Crystal, Symmetry, System, Method, Mean lattice thermal conductivity in r2SCAN at 300 K [W/(m K)], Lattice thermal conductivity in its worst direction at 300 K by the Boltzmann equation in r2SCAN [W/(m K)], Ratio of the best direction's lattice thermal conductivity to the worst's at 300 K by the Boltzmann equation in r2SCAN, "Mean width of the phonons, as a share of their frequency, at 300 K by the Boltzmann equation in r2SCAN [%]", Share of the lattice thermal conductivity that is tunnelling between modes at 300 K by the Boltzmann equation in r2SCAN [%]
MgGa2GeN4, I-42m, temperature: 300, Boltzmann equation in r²SCAN, 89.3, 89.18, 1.00, 0.41, 0.14
Cd₃BeTe₄, I4̄2m, temperature: 300, Boltzmann equation in r²SCAN, 4.3, 3.81, 1.20, 1.10, 1.90